Calculated properties

AgCuIn2S4 (I-4)
functional: r²SCAN with spin–orbit coupling
remark: The undoped crystal's own electrons and holes change the coefficient by 10 μV/K or more up to 10¹⁹ per cm³ at 600 K and up to 10¹⁹ at 900 K, and the second set's often at heavier doping and lower temperature too. Those values, of which some even have their sign reversed, hang on the gap, and on giving electrons and holes the same relaxation time. r2SCAN usually makes a gap too narrow. HSE06 gives these bands a gap of 1.26 eV
intrinsic σ/τ along the a axis at 300 K: 0.00036 ×10¹⁸ per Ω m s
intrinsic σ/τ along the a axis at 600 K: 0.076 ×10¹⁸ per Ω m s
intrinsic σ/τ along the a axis at 900 K: 0.56 ×10¹⁸ per Ω m s
σ$_{c}$/τ (undoped, 300 K): 0.00039 ×10¹⁸ per Ω m s
σ$_{c}$/τ (undoped, 600 K): 0.079 ×10¹⁸ per Ω m s
σ$_{c}$/τ (undoped, 900 K): 0.58 ×10¹⁸ per Ω m s

Ag$_{2}$HgGeTeS$_{3}$ (Cm)
functional: HSE06 with spin–orbit coupling
intrinsic conductivity per unit relaxation time (σ/τ) along the best-conducting principal axis at T = 600 K: 0.0029 ×10¹⁸ per Ω m s
intrinsic conductivity per unit relaxation time (σ/τ) along the best-conducting principal axis at T = 900 K: 0.070 ×10¹⁸ per Ω m s
σ/τ (no doping, second principal direction, T = 600 K): 0.0024 ×10¹⁸ per Ω m s
σ/τ (no doping, second principal direction, T = 900 K): 0.056 ×10¹⁸ per Ω m s
σ$_{3}$/τ (undoped, 600 K): 0.0019 ×10¹⁸ per Ω m s
σ$_{3}$/τ (undoped, 900 K): 0.045 ×10¹⁸ per Ω m s

GaAl$_{3}$As$_{4}$ (P$\bar{4}$3m)
functional: r²SCAN with spin–orbit coupling
relaxation-time-normalized electrical conductivity of the undoped crystal at 900 K: 0.00080 ×10¹⁸ per Ω m s

CoAsS (P2$_{1}$3)
functional: HSE06 with spin–orbit coupling
relaxation-time-normalized electrical conductivity of the undoped crystal at 900 K: 0.00068 ×10¹⁸ per Ω m s

SrCaMg$_{2}$Sn$_{2}$ (P3m1)
functional: HSE06 with spin–orbit coupling
relaxation-time-normalized electrical conductivity of the undoped crystal at 300 K: 33 ×10¹⁸ per Ω m s
relaxation-time-normalized electrical conductivity of the undoped crystal at 600 K: 35 ×10¹⁸ per Ω m s
relaxation-time-normalized electrical conductivity of the undoped crystal at 900 K: 39 ×10¹⁸ per Ω m s

TiS3 (P21/m)
functional: r²SCAN with spin–orbit coupling
remark: The undoped crystal's own electrons and holes change the coefficient by 10 μV/K or more up to 10¹⁹ per cm³ at 600 K and up to 10¹⁹ at 900 K, and the second set's often at heavier doping and lower temperature too. Those values hang on the gap, and on giving electrons and holes the same relaxation time. r2SCAN usually makes a gap too narrow. HSE06 gives these bands a gap of 1.08 eV
σ$_{3}$/τ (undoped, 300 K): 3e-05 ×10¹⁸ per Ω m s
σ$_{3}$/τ (undoped, 600 K): 0.0075 ×10¹⁸ per Ω m s
σ$_{3}$/τ (undoped, 900 K): 0.055 ×10¹⁸ per Ω m s

ZrTe5 (Cmcm)
functional: HSE06 with spin–orbit coupling
intrinsic σ/τ along the a axis at 300 K: 1.4 ×10¹⁸ per Ω m s
intrinsic σ/τ along the a axis at 600 K: 8.6 ×10¹⁸ per Ω m s
intrinsic σ/τ along the a axis at 900 K: 22 ×10¹⁸ per Ω m s

Zn$_{2}$In$_{2}$S$_{5}$ (P6$_{3}$mc)
functional: HSE06 with spin–orbit coupling
relaxation-time-normalized electrical conductivity of the undoped crystal at 600 K: 0.0012 ×10¹⁸ per Ω m s
relaxation-time-normalized electrical conductivity of the undoped crystal at 900 K: 0.030 ×10¹⁸ per Ω m s

Cd$_{4}$BeTe$_{5}$ (I$\bar{4}$)
functional: HSE06 with spin–orbit coupling
intrinsic σ/τ along the a axis at 900 K: 0.00011 ×10¹⁸ per Ω m s
σ$_{c}$/τ (undoped, 900 K): 0.00011 ×10¹⁸ per Ω m s

enargite-type Cu$_{3}$SbS$_{4}$
functional: r²SCAN with spin–orbit coupling
remark: The undoped crystal's own electrons and holes change the coefficient by 10 μV/K or more up to 10²⁰ per cm³ at 300 K, up to 10²⁰ at 600 K and up to 10²¹ at 900 K, and the second set's often at heavier doping and lower temperature too. Those values, of which some even have their sign reversed, hang on the gap, and on giving electrons and holes the same relaxation time. r2SCAN usually makes a gap too narrow. HSE06 gives these bands a gap of 0.49 eV
intrinsic σ/τ along the a axis at 300 K: 1.4 ×10¹⁸ per Ω m s
intrinsic σ/τ along the a axis at 600 K: 5.9 ×10¹⁸ per Ω m s
intrinsic σ/τ along the a axis at 900 K: 13 ×10¹⁸ per Ω m s
σ$_{bb}$/τ at zero doping and T = 300 K: 0.98 ×10¹⁸ per Ω m s
σ$_{bb}$/τ at zero doping and T = 600 K: 2.9 ×10¹⁸ per Ω m s
σ$_{bb}$/τ at zero doping and T = 900 K: 5.3 ×10¹⁸ per Ω m s

defect chalcopyrite HgAl$_{2}$Te$_{4}$
functional: HSE06 with spin–orbit coupling
intrinsic σ/τ along the a axis at 900 K: 0.00021 ×10¹⁸ per Ω m s
σ$_{c}$/τ (undoped, 900 K): 0.00013 ×10¹⁸ per Ω m s

Sc$_{2}$GeSe$_{4}$ (Fd$\bar{3}$m)
functional: r²SCAN with spin–orbit coupling
remark: The undoped crystal's own electrons and holes change the coefficient by 10 μV/K or more up to 10¹⁸ per cm³ at 600 K and up to 10¹⁹ at 900 K, and the second set's often at heavier doping and lower temperature too. Those values hang on the gap, and on giving electrons and holes the same relaxation time. r2SCAN usually makes a gap too narrow. HSE06 gives these bands a gap of 1.19 eV
relaxation-time-normalized electrical conductivity of the undoped crystal at 600 K: 0.0089 ×10¹⁸ per Ω m s
relaxation-time-normalized electrical conductivity of the undoped crystal at 900 K: 0.22 ×10¹⁸ per Ω m s

MgCd$_{4}$O$_{5}$ (I4/m)
functional: r²SCAN with spin–orbit coupling
remark: The undoped crystal's own electrons and holes change the coefficient by 10 μV/K or more up to 10¹⁹ per cm³ at 600 K and up to 10²⁰ at 900 K, and the second set's often at heavier doping and lower temperature too. Those values, of which some even have their sign reversed, hang on the gap, and on giving electrons and holes the same relaxation time. r2SCAN usually makes a gap too narrow. HSE06 gives these bands a gap of 1.33 eV
intrinsic σ/τ along the a axis at 600 K: 0.072 ×10¹⁸ per Ω m s
intrinsic σ/τ along the a axis at 900 K: 0.65 ×10¹⁸ per Ω m s
σ$_{c}$/τ (undoped, 600 K): 0.089 ×10¹⁸ per Ω m s
σ$_{c}$/τ (undoped, 900 K): 0.81 ×10¹⁸ per Ω m s

orthorhombic CuS
functional: HSE06 with spin–orbit coupling
intrinsic σ/τ along the a axis at 300 K: 400 ×10¹⁸ per Ω m s
intrinsic σ/τ along the a axis at 600 K: 400 ×10¹⁸ per Ω m s
intrinsic σ/τ along the a axis at 900 K: 390 ×10¹⁸ per Ω m s
σ$_{bb}$/τ at zero doping and T = 300 K: 400 ×10¹⁸ per Ω m s
σ$_{bb}$/τ at zero doping and T = 600 K: 390 ×10¹⁸ per Ω m s
σ$_{bb}$/τ at zero doping and T = 900 K: 390 ×10¹⁸ per Ω m s

half-Heusler NdPdBi
functional: r²SCAN with spin–orbit coupling
remark: The undoped crystal's own electrons and holes change the coefficient by 10 μV/K or more up to 10¹⁹ per cm³ at 300 K, up to 10¹⁹ at 600 K and up to 10²⁰ at 900 K, and the second set's often at heavier doping and lower temperature too. Those values, of which some even have their sign reversed, hang on the gap, and on giving electrons and holes the same relaxation time. In the DFT code and without spin-orbit coupling, HSE06 gives these bands a gap of 0.35 eV
relaxation-time-normalized electrical conductivity of the undoped crystal at 300 K: 0.34 ×10¹⁸ per Ω m s
relaxation-time-normalized electrical conductivity of the undoped crystal at 600 K: 2.6 ×10¹⁸ per Ω m s
relaxation-time-normalized electrical conductivity of the undoped crystal at 900 K: 6.2 ×10¹⁸ per Ω m s

BiAuOS (C2/m)
functional: r²SCAN with spin–orbit coupling
remark: The undoped crystal's own electrons and holes change the coefficient by 10 μV/K or more up to 10²⁰ per cm³ at 300 K, up to 10²⁰ at 600 K and up to 10²⁰ at 900 K, and the second set's often at heavier doping and lower temperature too. Those values hang on the overlap, and on giving electrons and holes the same relaxation time. r2SCAN can close a real gap. HSE06 gives these bands a gap of 0.03 eV
intrinsic conductivity per unit relaxation time (σ/τ) along the best-conducting principal axis at T = 300 K: 22 ×10¹⁸ per Ω m s
intrinsic conductivity per unit relaxation time (σ/τ) along the best-conducting principal axis at T = 600 K: 25 ×10¹⁸ per Ω m s
intrinsic conductivity per unit relaxation time (σ/τ) along the best-conducting principal axis at T = 900 K: 28 ×10¹⁸ per Ω m s
σ/τ (no doping, second principal direction, T = 300 K): 11 ×10¹⁸ per Ω m s
σ/τ (no doping, second principal direction, T = 600 K): 13 ×10¹⁸ per Ω m s
σ/τ (no doping, second principal direction, T = 900 K): 16 ×10¹⁸ per Ω m s